Calculated properties

| compound | space group | method | result |
|---|---|---|---|
| magnesium copper selenide (MgCu₂Se₂) | P-4m2 | PET-MAD-S 1.6 (machine-learned potential) | unit cell volume 97.75 Å³; number of atoms in the cell 5; volume per atom 19.55 Å³ |
| LaY2RhPd2Sn3 | Amm2 | LAK | volume of the unit cell (18 atoms) 422.2 Å³ |
| EuRuGe | P4/nmm | r²SCAN | volume of the conventional unit cell (6 atoms) 128.8 Å³ |
| Hf3(BO3)4 | I-43d | r²SCAN | volume of the unit cell (76 atoms) 875.5 Å³ |
| Sn₃SSe₂ | P-3m1 | PBE | cell volume V (Z = 1) 161.3 Å³ |
| HfOS (hafnium oxysulfide) | P2₁3 | r²SCAN | cell volume (12 atoms) 183.3 Å³; volume per atom 15.28 Å³ |
| intermetallic LaPdSn₃ | Cmmm | r²SCAN | volume of the unit cell 519.4 Å³; number of atoms in the cell 20 |
| yttrium iron chromium oxide (Y₂FeCrO₆) | P2₁/c | r2SCAN+U | unit-cell volume (Z = 2) 222.6 Å³ |
| cryolite-type sodium yttrium chloride | - | r2SCAN+rVV10 | volume of the conventional unit cell (20 atoms) 486.2 Å³ |
| intermetallic CaMg₈ | I4/mmm | r²SCAN | volume of the unit cell (18 atoms) 439.7 Å³ |
| magnesium copper nickel carbide (MgCuNi₂C) | P4/mmm | LDA | cell volume (Z = 1) 53.78 Å³ |
| zirconium tungsten germanide (Zr₂WGe₂) | P4/mbm | PET-MAD-S 1.6 (machine-learned potential) | conventional cell volume (10 atoms) 177.2 Å³ |
| cesium zinc fluoride (Cs₂ZnF₄) | I4/mmm | r2SCAN+rVV10 | unit-cell volume (14 atoms) 256.6 Å³ |
| Sc₄C₂PS | P-6m2 | r²SCAN | cell volume 123.8 Å³; number of formula units Z 1 |
| C₆H₈P₂O₄ | P2₁/c | r2SCAN+D3(BJ) | unit-cell volume 465.7 Å³; number of atoms in the cell 40; volume per atom 11.64 Å³ |
| intermetallic PtPd₆Ag₂ | C2/m | PET-MAD-S 1.6 (machine-learned potential) | unit cell volume 278.3 Å³; number of atoms in the cell 18 |
| GePbCSn | P3m1 | MACE-MPA-0 (machine-learned potential) | volume of the conventional unit cell 186.2 Å³; number of formula units Z 2; volume per atom 23.28 Å³ |
| magnesium manganese bromide (MgMnBr₆) | P-1 | r²SCAN | cell volume 210.1 Å³; number of atoms in the cell 8; volume per atom 26.27 Å³ |
| intermetallic Hf₃Pb₂ | P4/mbm | SevenNet-l3i5 (machine-learned potential) | unit-cell volume (10 atoms) 233.1 Å³ |
| C₁₀H₁₄CuN₄O₁₂ | P-1 | r2SCAN+rVV10 | unit cell volume (Z = 1) 369.0 Å³ |
| brannerite-type zinc metavanadate | - | r²SCAN | unit cell volume (18 atoms) 200.5 Å³ |
| Cu₂HgSnSe₃S | Cm | r²SCAN | volume of the unit cell (16 atoms) 380.5 Å³; volume per atom 23.78 Å³ |
| Pb₆S₂Te₃Se | Amm2 | PET-MAD-S 1.6 (machine-learned potential) | unit cell volume (24 atoms) 759.8 Å³ |
| yttrium tantalum nitride (YTaN₂) | P6₃/mmc | MACE-MPA-0 (machine-learned potential) | cell volume V (Z = 2) 95.96 Å³ |